When orthorhombic Rb2CuAuO4 (Amm2) is calculated with r²SCAN shifted to the HSE06 gap, the refractive index along the a axis at 589 nm is 2.18, the refractive index along the b axis at 589 nm is 1.59 and the refractive index n in the crystallographic c direction at λ = 589 nm is 1.97. We ran r²SCAN+U+rVV10 shifted to the HSE06 gap on AgCoF6 (P-1) and found that its index of refraction at 55° to the b-axis for a wavelength of 589 nm is 1.85, its refractive index at 589 nm at 32° to the c axis is 2.51 and its index of refraction at 36° to the b-axis for a wavelength of 589 nm is 2.59. When Be(IO3)2 (C2/c) is calculated with r²SCAN+rVV10 shifted to the HSE06 gap, the refractive index at 589 nm at 9° to the c axis is 1.88, the refractive index along the b axis at 589 nm is 1.93 and the RI at 589 nm (almost normal to the bc plane) is 2.06. When monoclinic Sr2DyMoO6 (P21/c) is calculated with r²SCAN+U shifted to the HSE06 gap, the principal refractive index at 589 nm (axis nearly normal to the ab plane) is 1.39, the refractive index along the b axis at 589 nm is 1.83 and the refractive index at 589 nm in a direction 4° from the a axis is 1.92. When orthorhombic Ba2ZnP2 (Ibam) is calculated with r²SCAN+rVV10 shifted to the HSE06 gap, the refractive index along the a axis at 589 nm is 3.31, the refractive index along the b axis at 589 nm is 3.40 and the refractive index n in the crystallographic c direction at λ = 589 nm is 3.74. We ran r²SCAN shifted to the HSE06 gap+SOC on trigonal CdIBr (P3m1) and found that its no(589 nm) is 2.25 and its refractive index n in the crystallographic c direction at λ = 589 nm is 2.19. When monoclinic K2Zn(SO4)2 (P21/c) is calculated with r²SCAN shifted to the HSE06 gap, the refractive index along the b axis at 589 nm is 1.56, the principal refractive index at 589 nm (axis nearly normal to the ab plane) is 1.57 and the refractive index at 589 nm in a direction 3° from the a axis is 1.57. When trigonal TlPbBiCl6 (P-31c) is calculated with r²SCAN+rVV10 shifted to the HSE06 gap, the no(589 nm) is 2.08 and the refractive index n in the crystallographic c direction at λ = 589 nm is 2.05. When hexagonal Rb3CoO3 (P63/m) is calculated with r²SCAN+U shifted to the HSE06 gap, the no(589 nm) is 1.81 and the refractive index n in the crystallographic c direction at λ = 589 nm is 1.62. We ran r²SCAN shifted to the HSE06 gap on monoclinic Na3B5O8S (P21/c) and found that its refractive index at 589 nm in a direction 37° from the a axis is 1.62, its refractive index along the b axis at 589 nm is 1.66 and its refractive index at 589 nm at 33° to the c axis is 1.68. We ran r²SCAN+rVV10 shifted to the HSE06 gap on trigonal Sr2CaAs2 (P-3m1) and found that its no(589 nm) is 3.80 and its refractive index n in the crystallographic c direction at λ = 589 nm is 3.28. When PtBr2Cl2 (Cmmm) is calculated with r²SCAN+rVV10 shifted to the HSE06 gap, the refractive index along the a axis at 589 nm is 3.04, the refractive index along the b axis at 589 nm is 4.02 and the refractive index n in the crystallographic c direction at λ = 589 nm is 4.11. As measured, PtBr2Cl2 (phase not stated) has a refractive index of 2.07 (single crystal, at 589 nm, only one index listed) and a refractive index of 2.07 (at 589 nm).